r²SCAN+rVV10 predicts that orthorhombic Hg2Y5Te2 (Cmce) has a modulus of rigidity (G) of 35 GPa and a Young's modulus E of 90 GPa.
r²SCAN+U predicts that triclinic PtCuF6 (P-1) has a modulus of rigidity (G) of 21 GPa and a Young's modulus E of 54 GPa.
DFT-r2SCAN gives rhombohedral Ga2CoFe4 (R-3m) a modulus of rigidity (G) of 64.9 GPa, a Young's modulus E of 170 GPa, a Poisson's coefficient ν of 0.31, a crystallographic density D_x of 8.26 g/cm³, a bulk modulus of 147 GPa and a universal anisotropic index of 2.7.
DFT-r2SCAN gives tetragonal Ti3N5 (I4/m) a modulus of rigidity (G) of 91 GPa and a Young's modulus E of 231 GPa.